Computed values

Calculations on Zn(HSeO3)2·2H2O in P21/c with HSE06 yield a calculated band gap of 5.9 eV.

Calculations on triclinic Be7OsGe8As16 in P1, No. 1 with r2SCAN yield a calculated band gap of 0.0 eV.

Calculations on orthorhombic Pt2ScSi in Cmcm, No. 63 with MS1 yield a calculated band gap of 0.0 eV.

With LDA, we obtain for trigonal CoMgK2H6 in P-3m1, No. 164 a calculated band gap of 0.0 eV.